Simulation summary

crystal, space group, functional, result
RbV(SO4)2, R-3, r2SCAN+U, in-plane (ab) hole effective mass 4.0 mₑ
Nd2MgIrO6, P21/c, r²SCAN, hole eff. mass (b direction) 2.5 mₑ; hole eff. mass (12° from a) 8.7 mₑ; hole effective mass at 12 degrees from the direction perpendicular to the ab plane 35 mₑ